DFT results

Sc4As3Se in Cmmm
functional: DFT (LDA)
cell volume (Z = 2): 307.3 Å³
volume per atom: 19.21 Å³

TiHf3C4 in Cmmm, orthorhombic
functional: DFT-HSE06
cell volume: 190.4 Å³
number of formula units Z: 2

InS in P6_3/mmc, hexagonal
functional: r2SCAN+D3(BJ)
cell volume (Z = 4): 211.9 Å³

EuZnGeS4 in Fddd
functional: revPBE
cell volume: 5419 Å³
number of formula units Z: 32

AlB2-type CrB2 in P6/mmm
functional: CHGNet 0.3.0 (machine-learned potential)
cell volume: 22.40 Å³
number of formula units Z: 1

NiCoGeSi in P2_1/m, monoclinic
functional: MACE-MPA-0 (machine-learned potential)
cell volume (Z = 2): 101.2 Å³
volume per atom: 12.65 Å³

LiB in P6_3/mmc, hexagonal
functional: DFT-PBE
cell volume: 43.33 Å³
number of atoms in the cell: 4
volume per atom: 10.83 Å³

Zr6SiSb2 in P-62m, hexagonal
functional: DFT-r2SCAN
cell volume: 195.6 Å³
number of atoms in the cell: 9

Al3AuHf3Si2 in P-62m, hexagonal
functional: TPSS
cell volume (Z = 1): 151.8 Å³

Ca2AsH in Cmcm, orthorhombic
functional: DFT-HSE06
cell volume (16 atoms): 339.7 Å³

SnPt3 in Pmmn, orthorhombic
functional: DFT-PBEsol
cell volume (8 atoms): 129.2 Å³
volume per atom: 16.15 Å³

PbAl in R-3m, rhombohedral
functional: EAM (force field)
cell volume (hexagonal axes): 148.9 Å³
number of atoms in the cell: 6

rock-salt ZrN in Fm-3m, cubic
functional: DFT-PBEsol
cell volume (Z = 4): 94.32 Å³

Pt3SnGe2 in P6/mmm, hexagonal
functional: HSEsol
cell volume (Z = 1): 109.8 Å³
volume per atom: 18.30 Å³

HgZn4Te5 in P3m1
functional: MACE-MPA-0 (machine-learned potential)
cell volume: 624.2 Å³
number of formula units Z: 2

Nb2Mo in P4/mmm
functional: BEEF-vdW
cell volume (Z = 2): 103.8 Å³